Computed values

## tetragonal Nb5Ni4As4 (#87)
DFT (r2SCAN) results
real part ε1 of the complex permittivity for 633 nm light: 4.5
imaginary part of the dielectric function at 633 nm: 22

## orthorhombic W3Rh3Pt2 (#47)
DFT (r2SCAN) results
real part ε1 of the complex permittivity for 633 nm light: -6.7
imaginary part of the dielectric function at 633 nm: 41

## cubic MgTiNiRh (#216)
DFT (r2SCAN) results
real part ε1 of the complex permittivity for 633 nm light: 4.6
imaginary part of the dielectric function at 633 nm: 18

## cubic NbVFe4 (#216)
DFT (r2SCAN) results
real part ε1 of the complex permittivity for 633 nm light: -3.2
imaginary part of the dielectric function at 633 nm: 27

## TaAl5 (P6322)
DFT (r2SCAN) results
real part ε1 of the complex permittivity for 633 nm light: 6.6
imaginary part of the dielectric function at 633 nm: 28

## tetragonal LaRuCuGa2 (#129)
DFT (r2SCAN) results
real part ε1 of the complex permittivity for 633 nm light: -8.1
imaginary part of the dielectric function at 633 nm: 17

## tetragonal Ba2AgAu3Sb4 (#115)
r2SCAN+rVV10 results
real part ε1 of the complex permittivity for 633 nm light: 7.2
imaginary part of the dielectric function at 633 nm: 15

## TmBe13 (Fm-3c)
DFT (r2SCAN) results
real part ε1 of the complex permittivity for 633 nm light: 4.2
imaginary part of the dielectric function at 633 nm: 17

## ZrFe2P2 (P-3m1)
DFT (r2SCAN) results
real part ε1 of the complex permittivity for 633 nm light: 2.0
imaginary part of the dielectric function at 633 nm: 15

## monoclinic La3Au2Sn2 (#12)
DFT (r2SCAN) results
real part ε1 of the complex permittivity for 633 nm light: 0.64
imaginary part of the dielectric function at 633 nm: 15

## orthorhombic ordered Mg0.4Zn0.6 (#64)
DFT (r2SCAN) results
real part ε1 of the complex permittivity for 633 nm light: -28
imaginary part of the dielectric function at 633 nm: 33

## monoclinic Rh3PdB2 (#12)
DFT (r2SCAN) results
real part ε1 of the complex permittivity for 633 nm light: -7.4
imaginary part of the dielectric function at 633 nm: 19

## In5Ga6Sn (C2/m)
DFT (r2SCAN) results
real part ε1 of the complex permittivity for 633 nm light: -47
imaginary part of the dielectric function at 633 nm: 23

## orthorhombic Mg2Rh3Sn (#65)
DFT (r2SCAN) results
real part ε1 of the complex permittivity for 633 nm light: -2.1
imaginary part of the dielectric function at 633 nm: 19

## hexagonal MgTaB4 (#191)
DFT (r2SCAN) results
real part ε1 of the complex permittivity for 633 nm light: 3.3
imaginary part of the dielectric function at 633 nm: 20

## monoclinic Ca3Cu4Al2 (#12)
DFT (r2SCAN) results
real part ε1 of the complex permittivity for 633 nm light: -8.7
imaginary part of the dielectric function at 633 nm: 12

## In2GaBi (P4/mmm)
r2SCAN+rVV10 results
real part ε1 of the complex permittivity for 633 nm light: -33
imaginary part of the dielectric function at 633 nm: 23

## orthorhombic Th3In5 (#63)
DFT (r2SCAN) results
real part ε1 of the complex permittivity for 633 nm light: -0.22
imaginary part of the dielectric function at 633 nm: 25

## orthorhombic CaLaIrGa (#38)
DFT (r2SCAN) results
real part ε1 of the complex permittivity for 633 nm light: -0.95
imaginary part of the dielectric function at 633 nm: 20

## Zr6B2CS3 (C2/m)
DFT (r2SCAN) results
real part ε1 of the complex permittivity for 633 nm light: 9.4
imaginary part of the dielectric function at 633 nm: 8.5

## Mg3Cu2Ga3 (Cmcm)
DFT (r2SCAN) results
real part ε1 of the complex permittivity for 633 nm light: -16
imaginary part of the dielectric function at 633 nm: 21

## orthorhombic Cr2Co3Ni3 (#47)
DFT (r2SCAN) results
real part ε1 of the complex permittivity for 633 nm light: -5.4
imaginary part of the dielectric function at 633 nm: 49

## orthorhombic La3Al4 (#71)
DFT (r2SCAN) results
real part ε1 of the complex permittivity for 633 nm light: 1.9
imaginary part of the dielectric function at 633 nm: 21

## tetragonal NdOs4B4 (#86)
DFT (r2SCAN) results
real part ε1 of the complex permittivity for 633 nm light: 16
imaginary part of the dielectric function at 633 nm: 18